Crystal  Space group  Case  Theory  Remark  Result
Na3MgHP2O8  P-1  holes  r2SCAN+SOC  -  thermopower S with 1e+18 carriers/cm³ at 900 K 819 μV/K; thermopower S with 1e+19 carriers/cm³ at 900 K 621 μV/K; thermopower S with 1e+20 carriers/cm³ at 900 K 423 μV/K; thermopower S with 1e+21 carriers/cm³ at 900 K 226 μV/K
TeSe5  #5  free holes  HSE06+SOC  -  thermopower S with 1e+18 carriers/cm³ at 900 K 706 μV/K; thermopower S with 1e+19 carriers/cm³ at 900 K 509 μV/K; thermopower S with 1e+20 carriers/cm³ at 900 K 311 μV/K; thermopower S with 1e+21 carriers/cm³ at 900 K 117 μV/K
NASICON-type AgTi2(PO4)3  -  free holes  r2SCAN+SOC  -  thermopower S with 1e+18 carriers/cm³ at 900 K 805 μV/K; thermopower S with 1e+19 carriers/cm³ at 900 K 606 μV/K; thermopower S with 1e+20 carriers/cm³ at 900 K 408 μV/K; thermopower S with 1e+21 carriers/cm³ at 900 K 209 μV/K
Ca3(BO3)As  #194  electrons in the conduction band  HSE06+SOC  -  thermopower S with 1e+18 carriers/cm³ at 900 K -572 μV/K; thermopower S with 1e+19 carriers/cm³ at 900 K -380 μV/K; thermopower S with 1e+20 carriers/cm³ at 900 K -227 μV/K; thermopower S with 1e+21 carriers/cm³ at 900 K -130 μV/K
half-Heusler TiIrSb  -  electrons in the conduction band  r2SCAN+SOC  The undoped crystal's own electrons and holes change the coefficient by 10 μV/K or more up to 10¹⁹ per cm³ at 900 K, and the second set's often at heavier doping and lower temperature too. Those values hang on the gap, and on giving electrons and holes the same relaxation time. HSE06 gives these bands a gap of 1.59 eV  thermopower S with 1e+18 carriers/cm³ at 900 K -354 μV/K; thermopower S with 1e+19 carriers/cm³ at 900 K -541 μV/K; thermopower S with 1e+20 carriers/cm³ at 900 K -358 μV/K; thermopower S with 1e+21 carriers/cm³ at 900 K -192 μV/K
ordered MgTe0.5Se0.5  #8  electrons in the conduction band  HSE06+SOC  -  thermopower S with 1e+18 carriers/cm³ at 900 K -443 μV/K; thermopower S with 1e+19 carriers/cm³ at 900 K -252 μV/K; thermopower S with 1e+20 carriers/cm³ at 900 K -118 μV/K
Bi2Sb2Te3Se3  R3m  electrons  HSE06+SOC  -  thermopower S with 1e+20 carriers/cm³ at 900 K -108 μV/K
BaGe7P12  #148  electrons in the conduction band  r2SCAN+SOC  The undoped crystal's own electrons and holes change the coefficient by 10 μV/K or more up to 10¹⁸ per cm³ at 900 K, and the second set's often at heavier doping and lower temperature too. Those values hang on the gap, and on giving electrons and holes the same relaxation time. r2SCAN usually makes a gap too narrow. HSE06 gives these bands a gap of 1.62 eV  thermopower S with 1e+18 carriers/cm³ at 900 K -698 μV/K; thermopower S with 1e+19 carriers/cm³ at 900 K -543 μV/K; thermopower S with 1e+20 carriers/cm³ at 900 K -345 μV/K; thermopower S with 1e+21 carriers/cm³ at 900 K -147 μV/K
alpha-PbO2-type GeO2  -  electrons in the conduction band  r2SCAN+SOC  -  thermopower S with 1e+18 carriers/cm³ at 900 K -458 μV/K; thermopower S with 1e+19 carriers/cm³ at 900 K -264 μV/K; thermopower S with 1e+20 carriers/cm³ at 900 K -102 μV/K
InAl3(BO3)4  R32  holes  r2SCAN+SOC  The holes are so heavy that they may hop rather than move in bands, which the calculation assumes  thermopower S with 1e+18 carriers/cm³ at 900 K 872 μV/K; thermopower S with 1e+19 carriers/cm³ at 900 K 673 μV/K; thermopower S with 1e+20 carriers/cm³ at 900 K 475 μV/K; thermopower S with 1e+21 carriers/cm³ at 900 K 276 μV/K
perovskite SrHfS3  Pnma  holes  HSE06+SOC  -  thermopower S with 1e+18 carriers/cm³ at 900 K 668 μV/K; thermopower S with 1e+19 carriers/cm³ at 900 K 470 μV/K; thermopower S with 1e+20 carriers/cm³ at 900 K 282 μV/K; thermopower S with 1e+21 carriers/cm³ at 900 K 138 μV/K
Nb3Sb2Te5  #217  electrons in the conduction band  r2SCAN+SOC  The undoped crystal's own electrons and holes change the coefficient by 10 μV/K or more up to 10¹⁹ per cm³ at 900 K, and the second set's often at heavier doping and lower temperature too. Those values hang on the gap, and on giving electrons and holes the same relaxation time. r2SCAN usually makes a gap too narrow. HSE06 gives these bands a gap of 1.17 eV  thermopower S with 1e+18 carriers/cm³ at 900 K -180 μV/K; thermopower S with 1e+19 carriers/cm³ at 900 K -496 μV/K; thermopower S with 1e+20 carriers/cm³ at 900 K -323 μV/K; thermopower S with 1e+21 carriers/cm³ at 900 K -130 μV/K
Ag2CdGeTe4  #82  free holes  r2SCAN+SOC  The undoped crystal's own electrons and holes change the coefficient by 10 μV/K or more up to 10¹⁸ per cm³ at 300 K, up to 10¹⁹ at 600 K and up to 10²⁰ at 900 K, and the second set's often at heavier doping and lower temperature too. Those values, of which some even have their sign reversed, hang on the gap, and on giving electrons and holes the same relaxation time. r2SCAN usually makes a gap too narrow. HSE06 gives these bands a gap of 0.61 eV  thermopower S with 1e+18 carriers/cm³ at 900 K -48 μV/K; thermopower S with 1e+19 carriers/cm³ at 900 K 84 μV/K; thermopower S with 1e+20 carriers/cm³ at 900 K 222 μV/K; thermopower S with 1e+21 carriers/cm³ at 900 K 93 μV/K
SrCaZnAsP  #36  free holes  r2SCAN+SOC  The undoped crystal's own electrons and holes change the coefficient by 10 μV/K or more up to 10¹⁸ per cm³ at 900 K, and the second set's often at heavier doping and lower temperature too. Those values hang on the gap, and on giving electrons and holes the same relaxation time. r2SCAN usually makes a gap too narrow. HSE06 gives these bands a gap of 1.39 eV  thermopower S with 1e+18 carriers/cm³ at 900 K 614 μV/K; thermopower S with 1e+19 carriers/cm³ at 900 K 427 μV/K; thermopower S with 1e+20 carriers/cm³ at 900 K 241 μV/K; thermopower S with 1e+21 carriers/cm³ at 900 K 101 μV/K
Ca2PtO4  #55  electrons in the conduction band  HSE06+SOC  -  thermopower S with 1e+18 carriers/cm³ at 900 K -770 μV/K; thermopower S with 1e+19 carriers/cm³ at 900 K -572 μV/K; thermopower S with 1e+20 carriers/cm³ at 900 K -374 μV/K; thermopower S with 1e+21 carriers/cm³ at 900 K -180 μV/K
Zn2SiS4  #121  free holes  HSE06+SOC  -  thermopower S with 1e+18 carriers/cm³ at 900 K 788 μV/K; thermopower S with 1e+19 carriers/cm³ at 900 K 590 μV/K; thermopower S with 1e+20 carriers/cm³ at 900 K 394 μV/K; thermopower S with 1e+21 carriers/cm³ at 900 K 209 μV/K
Zr3Sn2S8  #12  free holes  HSE06+SOC  -  thermopower S with 1e+18 carriers/cm³ at 900 K 603 μV/K; thermopower S with 1e+19 carriers/cm³ at 900 K 454 μV/K; thermopower S with 1e+20 carriers/cm³ at 900 K 262 μV/K; thermopower S with 1e+21 carriers/cm³ at 900 K 102 μV/K
Ba5Bi2OTe  P4/mmm  holes  HSE06+SOC  -  thermopower S with 1e+18 carriers/cm³ at 900 K 136 μV/K; thermopower S with 1e+19 carriers/cm³ at 900 K 240 μV/K; thermopower S with 1e+20 carriers/cm³ at 900 K 96 μV/K
ScPSe2S2  #2  free holes  r2SCAN+SOC  -  thermopower S with 1e+18 carriers/cm³ at 900 K 772 μV/K; thermopower S with 1e+19 carriers/cm³ at 900 K 576 μV/K; thermopower S with 1e+20 carriers/cm³ at 900 K 378 μV/K; thermopower S with 1e+21 carriers/cm³ at 900 K 183 μV/K
SrCl2·6H2O  #150  electrons in the conduction band  r2SCAN+SOC  -  thermopower S with 1e+18 carriers/cm³ at 900 K -539 μV/K; thermopower S with 1e+19 carriers/cm³ at 900 K -342 μV/K; thermopower S with 1e+20 carriers/cm³ at 900 K -160 μV/K
La3(TeO6)(BO3)  #173  electrons in the conduction band  HSE06+SOC  -  thermopower S with 1e+18 carriers/cm³ at 900 K -650 μV/K; thermopower S with 1e+19 carriers/cm³ at 900 K -452 μV/K; thermopower S with 1e+20 carriers/cm³ at 900 K -258 μV/K; thermopower S with 1e+21 carriers/cm³ at 900 K -85 μV/K
Sr2La2O5  #64  electrons in the conduction band  HSE06+SOC  -  thermopower S with 1e+18 carriers/cm³ at 900 K -673 μV/K; thermopower S with 1e+19 carriers/cm³ at 900 K -475 μV/K; thermopower S with 1e+20 carriers/cm³ at 900 K -279 μV/K; thermopower S with 1e+21 carriers/cm³ at 900 K -98 μV/K
Ba5BiSbO2  #123  free holes  r2SCAN+SOC  The undoped crystal's own electrons and holes change the coefficient by 10 μV/K or more up to 10¹⁸ per cm³ at 600 K and up to 10¹⁹ at 900 K, and the second set's often at heavier doping and lower temperature too. Those values, of which some even have their sign reversed, hang on the gap, and on giving electrons and holes the same relaxation time. r2SCAN usually makes a gap too narrow. HSE06 gives these bands a gap of 0.52 eV  thermopower S with 1e+19 carriers/cm³ at 900 K 235 μV/K; thermopower S with 1e+20 carriers/cm³ at 900 K 189 μV/K; thermopower S with 1e+21 carriers/cm³ at 900 K 80 μV/K
Rb3Ta(O2)4  I-42m  electrons  r2SCAN+SOC  -  thermopower S with 1e+18 carriers/cm³ at 900 K -761 μV/K; thermopower S with 1e+19 carriers/cm³ at 900 K -563 μV/K; thermopower S with 1e+20 carriers/cm³ at 900 K -366 μV/K; thermopower S with 1e+21 carriers/cm³ at 900 K -176 μV/K
La2Al4O9  #55  electrons in the conduction band  HSE06+SOC  -  thermopower S with 1e+18 carriers/cm³ at 900 K -715 μV/K; thermopower S with 1e+19 carriers/cm³ at 900 K -517 μV/K; thermopower S with 1e+20 carriers/cm³ at 900 K -323 μV/K; thermopower S with 1e+21 carriers/cm³ at 900 K -149 μV/K
BaAl2GeS6  P1  holes  HSE06+SOC  -  thermopower S with 1e+18 carriers/cm³ at 900 K 786 μV/K; thermopower S with 1e+19 carriers/cm³ at 900 K 588 μV/K; thermopower S with 1e+20 carriers/cm³ at 900 K 390 μV/K; thermopower S with 1e+21 carriers/cm³ at 900 K 193 μV/K
AgHgAsS3  Cc  electrons  HSE06+SOC  -  thermopower S with 1e+18 carriers/cm³ at 900 K -576 μV/K; thermopower S with 1e+19 carriers/cm³ at 900 K -378 μV/K; thermopower S with 1e+20 carriers/cm³ at 900 K -191 μV/K; thermopower S with 1e+21 carriers/cm³ at 900 K -76 μV/K
SrVAsO6  P-31c  holes  r2SCAN+SOC  The holes are so heavy that they may hop rather than move in bands, which the calculation assumes  thermopower S with 1e+18 carriers/cm³ at 900 K 890 μV/K; thermopower S with 1e+19 carriers/cm³ at 900 K 692 μV/K; thermopower S with 1e+20 carriers/cm³ at 900 K 494 μV/K; thermopower S with 1e+21 carriers/cm³ at 900 K 296 μV/K
SrCa2Te3  #71  electrons in the conduction band  r2SCAN+SOC  -  thermopower S with 1e+18 carriers/cm³ at 900 K -628 μV/K; thermopower S with 1e+19 carriers/cm³ at 900 K -430 μV/K; thermopower S with 1e+20 carriers/cm³ at 900 K -238 μV/K; thermopower S with 1e+21 carriers/cm³ at 900 K -85 μV/K
Ba2Sn3O8  #12  free holes  HSE06+SOC  -  thermopower S with 1e+18 carriers/cm³ at 900 K 768 μV/K; thermopower S with 1e+19 carriers/cm³ at 900 K 570 μV/K; thermopower S with 1e+20 carriers/cm³ at 900 K 372 μV/K; thermopower S with 1e+21 carriers/cm³ at 900 K 181 μV/K
LiGe  #88  electrons in the conduction band  r2SCAN+SOC  The undoped crystal's own electrons and holes change the coefficient by 10 μV/K or more up to 10²⁰ per cm³ at 300 K, up to 10²¹ at 600 K and up to 10²¹ at 900 K, and the second set's often at heavier doping and lower temperature too. Those values, of which some even have their sign reversed, hang on the overlap, and on giving electrons and holes the same relaxation time. r2SCAN can close a real gap. HSE06 gives these bands no gap  thermopower S with 1e+18 carriers/cm³ at 900 K 2 μV/K; thermopower S with 1e+19 carriers/cm³ at 900 K 1 μV/K; thermopower S with 1e+20 carriers/cm³ at 900 K -14 μV/K; thermopower S with 1e+21 carriers/cm³ at 900 K -76 μV/K
Ti(CO3)2  #14  electrons in the conduction band  r2SCAN+SOC  -  thermopower S with 1e+18 carriers/cm³ at 900 K -652 μV/K; thermopower S with 1e+19 carriers/cm³ at 900 K -455 μV/K; thermopower S with 1e+20 carriers/cm³ at 900 K -262 μV/K; thermopower S with 1e+21 carriers/cm³ at 900 K -107 μV/K